Simulation summary

| crystal | space group | system | functional | remark | result | experiment |
|---|---|---|---|---|---|---|
| Ca2Os3B5 | C2 | - | r2SCAN meta-GGA | - | unscreened Drude plasma energy 2.57 eV; smallest principal Drude plasma energy ħω_p 1.96 eV; lowest bulk plasmon energy 19.60 eV; fraction of incident sunlight absorbed by an opaque specimen 59 %; visible light transmission (VLT) through a 10 nm film 37 %; energy width ΔE of the hyperbolic window 0.00 eV | - |
| non-crystalline 70.2Al2O3·24.6MgO·5.3Ta2O5 | - | - | r²SCAN+rVV10 | a learned potential made the glass | mass density (ρ) 3.581 g cm⁻³; elastic modulus 138 GPa; average coordination number of the cations 4.67; mean bond length ⟨d⟩ 1.853 Å; formation energy per atom (E_form) -3.18 eV/atom | - |
| Nd(SO4)(OH) | P21/c | vacant oxygen site, site 4e at 0.3 0.67 0.44 | HSE06 hybrid DFT | 4f levels left out | transition level (0/2+) above Ev 2.78 eV; transition level (0/2+) below Ec 4.60 eV; acceptor level (-/0) above Ev 6.63 eV; acceptor level (-/0) below Ec 0.76 eV | - |
| YAgSe2 | P3m1 | - | r²SCAN+rVV10 | - | compression modulus 60 GPa | - |
| Mg2TaN3 | C2/c | hole transport | r²SCAN + SOC | - | maximum S²σ/τ at 300 K 3.7 ×10¹⁰ W/(m K² s); maximum S²σ/τ at 600 K 12 ×10¹⁰ W/(m K² s); maximum S²σ/τ at 900 K 26 ×10¹⁰ W/(m K² s) | - |
| chalcopyrite ZnGeSb2 | - | - | r²SCAN+rVV10 | - | net magnetic moment μ 0.00 μB per atom | - |
| HfCo3B | Pm-3m | - | r2SCAN meta-GGA | - | mean atomic volume 11.3 Å³/atom | - |
| HoGaO3 | Pnma | at 600 K | r2SCAN meta-GGA | - | phonon thermal conductivity (κph) 3.5 W m⁻¹ K⁻¹; kL (no isotope scattering) 3.5 W m⁻¹ K⁻¹; phonon thermal conductivity for a grain size of 100 nm 2.8 W m⁻¹ K⁻¹; thermal diffusivity α (lattice only) 0.98 mm²/s; volumetric heat capacity at constant volume 3.57 MJ/(m³ K); heat-capacity-weighted mean anharmonic linewidth relative to frequency (%) 5.0 | - |
| Nb14MoPt | P4/mmm | - | r2SCAN meta-GGA | - | CIELAB lightness 84; a* (CIELAB colour) 1; b* (CIELAB color) 4; colour coordinate C* (CIELAB) 5 | - |
| La2Pd4In5 | Fmmm | - | r2SCAN meta-GGA | - | La 5d partial density of states at the Fermi level per eV per La atom 0.59; La 4f partial density of states at the Fermi level per eV per La atom 0.076; Pd 4d partial density of states at the Fermi level per eV per Pd atom 0.15; In 5s partial density of states at the Fermi level per eV per In atom 0.032; In 5p partial density of states at the Fermi level per eV per In atom 0.34 | - |
| BaPt4Ge12 | Im-3 | (100) surface, ending in BaGe4 over 4 Ge and, on the other side, ending in 4 Ge over 4 Pt | r2SCAN meta-GGA | - | average surface energy 0.94 J/m²; mean tensile surface stress averaged over in-plane directions -0.5 N/m | - |
| Na3Y(CO3)3 | Ama2 | - | r2SCAN meta-GGA | - | stiffness matrix element C11 155 GPa; stiffness matrix element C12 39.2 GPa; stiffness matrix element C13 51.8 GPa; stiffness matrix element C22 142 GPa; stiffness matrix element C23 48.1 GPa; stiffness matrix element C33 83.2 GPa | - |
| Na2UW2O10 | P-1 | - | r2SCAN meta-GGA | - | distance to the convex hull 0.0 meV/atom; cohesive energy 6.08 eV/atom; calculated density 6.60 g cm⁻³; DFT+SOC formation energy -2.615 eV/atom | - |
| TaWCr2 | Fm-3m | - | LAK | - | density of states within about 0.2 eV of the Fermi energy 0.566 states/eV per atom; avg. Fermi velocity vF 5.026 10⁵ m/s | - |
| InAl7N8 | Cm | O on N's site, site 4b at 0.03 0.27 0.19, in equilibrium with the phases into which the crystal would decompose | r²SCAN with HSE06 band edges | further charges may be stable | defect formation energy at mid-gap 0.42 eV | - |
| SrLaGa3O7 | Cmm2 | - | r2SCAN meta-GGA | - | me* along b 0.40 m₀; effective electron mass in the a direction 0.41 m₀; electron effective mass me* along the c direction 0.43 m₀ | - |
| Rb2AcLaSe4 | P2/m | - | r2SCAN meta-GGA | - | lattice parameter a 7.858 Å; b-axis length 4.536 Å; unit-cell edge length c 8.385 Å | - |
| LiCa5Hg5Sn | Imm2 | - | r2SCAN meta-GGA | - | calculated density 7.203 g cm⁻³; mean nearest-neighbour (NN) spacing 3.131 Å; lattice parameter a 5.196 Å; b-axis length 15.68 Å; unit-cell edge length c 7.523 Å; d_avg (Hg site to first-shell neighbours) 3.326 Å | - |
| Cd3BeS2Te2 | Pmm2 | - | PET-MAD-S 1.6 (machine-learned potential) | - | E_form -0.64 eV/atom | - |
| CrNiIrPt | Pmmm | - | DFT (PBEsol) | - | theoretical energy gap 0.00 eV | - |
| CuAu-ordered InGaP2 | P-4m2 | - | HSE06 hybrid DFT | - | theoretical energy gap 1.76 eV | Ga0.5In0.5P (alloy, F-43m): band gap = 1.98 eV |
| AgGaS2(101) (I-42d)/BaF2(110) (Fm-3m) junction | - | - | r²SCAN+rVV10 | - | interface separation energy 0.59 J/m²; minimum distance across the interface d_min 1.84 Å; dipole potential step across the interface 1.81 eV | - |
| Sr4PtN | C2/c | - | r2SCAN meta-GGA | - | mean Bader basin volume V_Bader of Sr 25.6 Å3; mean Bader basin volume V_Bader of Pt 54.1 Å3; mean Bader basin volume V_Bader of N 24.5 Å3 | - |
| Mg3VO4 | Pm-3m | - | r²SCAN+U | - | Pugh's ratio B/G 1.34; longitudinal elastic wave velocity (vl) 9.15 km s⁻¹; transverse speed of sound 5.59 km s⁻¹; average sound speed v_avg 6.17 km s⁻¹; θ_Debye 866 K; lower limit of lattice thermal conductivity 2.5 W m⁻¹ K⁻¹ | - |
| Sc6MoO12 | R-3 | - | r²SCAN shifted to the HSE06 gap | - | n⊥c (λ = 589 nm) 2.30; refractive index along the c axis at 589 nm 2.26 | - |
| Ba2Bi2O2Se3 | C2/m | - | r²SCAN+rVV10 | - | stiffness matrix element C44 22.2 GPa; stiffness matrix element C55 26.7 GPa; stiffness matrix element C66 28.0 GPa; stiffness matrix element C15 7.5 GPa; stiffness matrix element C25 7.5 GPa; stiffness matrix element C35 8.0 GPa | - |
| Zn2SnO4 | P4122 | interstitial zinc | HSE06 hybrid DFT | further charges may be stable | double donor level (+/2+) above Ev 3.21 eV; double donor level (+/2+) below Ec 0.11 eV; donor level (0/+) above Ev 3.29 eV; donor level (0/+) below Ec 0.03 eV | - |
| Ba2Ga | Pnma | (100) surface | r²SCAN+rVV10 | - | surface formation energy 0.52 J/m² | - |
| Lu4B3C4 | C2/m | - | r2SCAN meta-GGA | - | spectral width of the hyperbolic region 0.00 eV; metric chroma (C*) 2; lightness index L* 62.6; a* value 0.00; b* (yellowness/blueness) 2; lowest of the three principal plasma energies 2.24 eV | - |
| SrZnGe2 | Cmcm | - | r2SCAN meta-GGA | - | mean ε2 over 800–2500 nm (interband only, no Drude term) 26 | - |
| La8O8Te3Se | P4/mmm | at 600 K | r2SCAN meta-GGA | - | single-grain lattice thermal conductivity κl (a axis, 100 nm grain) 3.4 W m⁻¹ K⁻¹; intragrain lattice thermal conductivity along b for a grain size of 100 nm 3.4 W m⁻¹ K⁻¹; lattice thermal conductivity along the c axis within a single 100 nm grain 0.92 W m⁻¹ K⁻¹ | - |
| SrMg2O3 | Immm | on the lattice of BaMg2O3 | HSE06 hybrid DFT | - | theoretical Eg^dir 4.534 eV; hole effective mass mh* harmonically averaged over directions 0.911 m₀ | - |